KAg2SbS4 (space group I-42m), holes / r2SCAN+SOC (remark: The undoped crystal's own electrons and holes change the coefficient by 10 μV/K or more up to 10¹⁹ per cm³ at 900 K, and the second set's often at heavier doping and lower temperature too. Those values hang on the gap, and on giving electrons and holes the same relaxation time. r2SCAN usually makes a gap too narrow. HSE06 gives these bands a gap of 1.28 eV) / maximum PF/τ at 300 K: 7.3 ×10¹⁰ W/(m K² s) / maximum PF/τ at 600 K: 19 ×10¹⁰ W/(m K² s) / maximum PF/τ at 900 K: 29 ×10¹⁰ W/(m K² s)
Li2NdCuOSeS (space group Pmmn) / hybrid DFT (HSE06) (remark: 4f levels left out) / computed electronic band gap: 3.00 eV
glassy ZnGaOx (Zn:Ga = 63:37) / r2SCAN+rVV10 (remark: a learned potential made the glass; this method failed its lab check; its conductivities tend to be low) / Allen–Feldman thermal conductivity κAF at 300 K: 0.768 W m⁻¹ K⁻¹ / thermal diffusivity D at T = 300 K: 0.294 mm²/s
nickel(II) telluride (NiTe) (space group R-3m) / r2SCAN+rVV10 / Ni 3d partial density of states at the Fermi level per eV per Ni atom: 0.69 / Te 5s partial density of states at the Fermi level per eV per Te atom: 0.022 / Te 5p partial density of states at the Fermi level per eV per Te atom: 0.56
TaRh2Ni (space group P4/mmm), neutral H interstitial, 32-atom cell, from the pure elements / MACE-MPA-0 (machine-learned potential) / defect formation enthalpy ΔHf: 0.02 eV
AgCuAl2Te4 (space group I-4), (110) surface, ending in Te over CuAlTe, from the bulk band edges / r2SCAN+rVV10 / VBM depth below vacuum: 5.17 eV
HfIn4C4 (space group P-3m1) / DFT (r2SCAN) / volume per atom: 15.8 A^3/atom
Cr3BO6 (space group Pnma) / r2SCAN+U / elastic tensor component C44: 155 GPa / elastic tensor component C55: 137 GPa / elastic tensor component C66: 112 GPa
HfZrFe4Si2 (space group P4/mmm), (112) facet, no spin / DFT (PBEsol) / workfunction: 4.25 eV
MnPt3O6 (space group Cmmm) / r2SCAN+U shifted to the HSE06 gap / n(0): 3.06 / ε∞: 9.39 / 589 nm refractive index: 3.06 / Δn (long-wavelength limit): 0.439 / Δn at 589 nm: 0.688 / direct optical absorption onset E_onset at 1 μm⁻¹: 1.46 eV
BaAg2SiSe2S2 (space group C2) / r2SCAN and r2SCAN+rVV10 (remark: signs depend on the cell's orientation) / electro-optic tensor element r41: 0.44 pm/V / electro-optic tensor element r52: 0.34 pm/V
PaGeV2O8 (space group Cmm2) / hybrid DFT (HSE06) / computed electronic band gap: 1.99 eV
In3GaBi4 (space group I-42m) / DFT (LDA) / volume per atom: 34.8 A^3/atom
Ba3V2Se3S4 (space group P6_3) / r2SCAN+rVV10 / in-plane electron effective mass m*ab: 14 m0 / electron effective mass along c: 2.0 m0
Ti3Si (space group P4_2/n), metal: Zn, role: anode / DFT (r2SCAN) / mean discharge potential against zinc with a lower cut-off of 0.05 V: 0.22 V / specific capacity for zinc down to 0.05 V: 833 mAh/g / ΔV/V (Zn half-cell, discharged to 0.05 V): 53 %
Y4SiCBi (space group Cmcm) / DFT (r2SCAN) / N(EF): 0.55 per eV per atom
paraguanajuatite (bismuth triselenide), -3% uniaxial strain along [0001] / PET-OMAD-S+D3(BJ) (machine-learned potential) / softest optical mode frequency at q = 0 (negative if unstable): 44.42 1/cm
CoB2O4 (space group C2/c) / r2SCAN+U / elastic tensor component C11: 338 GPa / elastic tensor component C12: 127 GPa / elastic tensor component C13: 108 GPa / elastic tensor component C22: 284 GPa / elastic tensor component C23: 144 GPa / elastic tensor component C33: 418 GPa
MgZn3Ti4O12 (space group R3) / DFT (r2SCAN) / modulus of rigidity: 80 GPa / modulus of elasticity: 212 GPa
Pu2MnSi2 (space group C2/m) / DFT (r2SCAN) / N(EF): 0.78 per eV per atom
Sr4Cu (space group Pm-3m) / DFT (r2SCAN) / spontaneous magnetization: 0.007 T / spin polarization ratio at the Fermi level: -13 %
C7H9NO3 (space group P2_1/c) / r2SCAN+rVV10 / formation energy from the elements: -0.43 eV per atom
NbN(10-12) (P-6m2)/Tl2PtCl6(100) (Fm-3m) junction / r2SCAN+rVV10 (remark: this method failed a lab check: work of separation) / ideal work of separation: 3.51 J/m^2
monoclinic zirconium oxide (space group P2_1/c), H_i–V_Zr pair / hybrid DFT (HSE06) / net magnetic moment of the defect with charge -3: 0 μ_B